Calculated properties

crystal & space group & method & result \\
\hline
Fe(SO4)2 & C2/m & r²SCAN+U+rVV10 & single-layer total magnetization 6 μB per formula unit; monolayer thickness excluding van der Waals radii 5.68 Å; interlayer d-spacing of the bulk 6.11 Å; closest atomic contact between neighboring layers 2.72 Å \\
Eu(SH)Br & P6_3mc & r²SCAN+rVV10 & single-layer total magnetization 7 μB per formula unit; monolayer thickness excluding van der Waals radii 4.32 Å; single-layer strain on separation from the parent crystal -2.0 %; interlayer d-spacing of the bulk 5.71 Å; closest atomic contact between neighboring layers 3.05 Å \\
PaHSeBr & R3m & r²SCAN+rVV10 & single-layer total magnetization 1 μB per formula unit; monolayer thickness excluding van der Waals radii 3.74 Å; single-layer strain on separation from the parent crystal 0.0 %; interlayer d-spacing of the bulk 6.82 Å; closest atomic contact between neighboring layers 3.83 Å \\
C22H18CuLu2N2O18 & P-1 & r²SCAN+rVV10 & single-layer total magnetization 1 μB per formula unit; monolayer thickness excluding van der Waals radii 8.38 Å; interlayer d-spacing of the bulk 7.20 Å; closest atomic contact between neighboring layers 2.27 Å \\